DFT results

TaMnCoRu in F-43m / r²SCAN / Mn–Co nearest-neighbor distance: 2.63 Å / Ta–Co nearest-neighbor distance: 2.63 Å / Ta–Ru nearest-neighbor distance: 2.63 Å
Na₂TlGaSe₄ in I-42m, #121 / r²SCAN+rVV10 / Ga–Se nearest-neighbor distance: 2.43 Å / Tl–Se nearest-neighbor distance: 2.68 Å / Na–Se nearest-neighbor distance: 3.16 Å
In₄SnGeS₈ in R3m, #160 / r²SCAN+rVV10 / Ge–S nearest-neighbor distance: 2.41 Å / In–S nearest-neighbor distance: 2.50 Å / Sn–S nearest-neighbor distance: 2.81 Å
Tl₂MnBr₄Cl in P4/mmm, #123 / r²SCAN+U+rVV10 / Mn–Cl nearest-neighbor distance: 2.41 Å / Mn–Br nearest-neighbor distance: 2.54 Å / Tl–Br nearest-neighbor distance: 3.50 Å
FeNi2Pd5 in Pbam / r²SCAN / Fe–Pd nearest-neighbor distance: 2.60 Å / Ni–Pd nearest-neighbor distance: 2.61 Å
DyCu2Si2 in I4/mmm / r²SCAN / first-neighbor distance r(Si–Si): 2.34 Å / Cu–Si nearest-neighbor distance: 2.37 Å / Dy–Si nearest-neighbor distance: 3.03 Å
Ba2GeSbSe5 in Cmc21 / r²SCAN+rVV10 / Ge–Se nearest-neighbor distance: 2.40 Å / Sb–Se nearest-neighbor distance: 2.60 Å / Ba–Se nearest-neighbor distance: 3.25 Å
PdPt₂B in Cmcm, #63 / r²SCAN / Pt–B nearest-neighbor distance: 2.22 Å / Pd–B nearest-neighbor distance: 2.27 Å
CsTiSeS2 in P-1 / r²SCAN+rVV10 / Ti–S nearest-neighbor distance: 2.29 Å / first-neighbor distance r(Se–Se): 2.41 Å / Cs–S nearest-neighbor distance: 3.50 Å
CuTeSe₃ in P-1, #2 / r²SCAN+rVV10 / Cu–Se nearest-neighbor distance: 2.38 Å / Te–Se nearest-neighbor distance: 2.51 Å
Ba₂SbO₂SI in P2₁/m, #11 / r²SCAN+rVV10 / Sb–O nearest-neighbor distance: 1.95 Å / Sb–S nearest-neighbor distance: 2.43 Å / Ba–O nearest-neighbor distance: 2.64 Å / Ba–I nearest-neighbor distance: 3.62 Å
Y4Ru3Cu in P4/mmm / r²SCAN / Y–Ru nearest-neighbor distance: 2.93 Å / Y–Cu nearest-neighbor distance: 2.97 Å
ordered YTe₀.₈Se₀.₂ in I4/mmm, #139 / r²SCAN+rVV10 / Y–Se nearest-neighbor distance: 2.74 Å / Y–Te nearest-neighbor distance: 3.02 Å
Nb₁₂ZnAl₃ in Pmmm, #47 / r²SCAN / first-neighbor distance r(Nb–Nb): 2.55 Å / Nb–Al nearest-neighbor distance: 2.88 Å / Nb–Zn nearest-neighbor distance: 2.89 Å
Sc13Mg3 in Amm2 / r²SCAN / first-neighbor distance r(Mg–Mg): 3.16 Å / first-neighbor distance r(Sc–Sc): 3.21 Å
Ca₂LaTaN₄ in Pmn2₁, #31 / r²SCAN / Ta–N nearest-neighbor distance: 1.92 Å / Ca–N nearest-neighbor distance: 2.29 Å / La–N nearest-neighbor distance: 2.33 Å
Pd₃Cu₇ in C2/m, #12 / r²SCAN / Pd–Cu nearest-neighbor distance: 2.55 Å / first-neighbor distance r(Cu–Cu): 2.56 Å